{"compound": "VMoCo3Ni", "space_group": "No. 5", "method": "DFT (PBE)", "unit-cell volume [Å³]": 141.4, "number of atoms in the cell": 12}
{"compound": "Ga5PAs2Sb2", "space_group": "No. 160", "method": "DFT (PBEsol)", "cell volume (hexagonal axes) [Å³]": 733.3, "number of formula units Z": 3}
{"compound": "Ba2GaO3Cl", "space_group": "P4/nmm", "method": "DFT (PBEsol)", "cell volume V [Å³]": 241.8, "number of atoms in the cell": 14}
{"compound": "Ti4NbC4", "space_group": "I4/m", "method": "r2SCAN+SOC", "unit-cell volume [Å³]": 206.8, "number of atoms in the cell": 18}
{"compound": "YAgS2", "space_group": "P2/m", "method": "PET-OMat-S+D3(BJ) (machine-learned potential)", "volume of the unit cell [Å³]": 176.5, "number of atoms in the cell": 8}
{"compound": "La3O4Br", "space_group": "No. 38", "method": "r2SCAN meta-GGA", "volume of the conventional unit cell (Z = 2) [Å³]": 333.0, "volume per atom [Å³]": 20.81}
{"compound": "half-Heusler ZrPdGe", "space_group": "F-43m", "method": "DFT (PBEsol)", "unit cell volume (12 atoms) [Å³]": 225.9}
{"compound": "LiSrN", "space_group": "P42/mmc", "method": "r2SCAN+rVV10", "volume of the conventional unit cell (6 atoms) [Å³]": 107.1}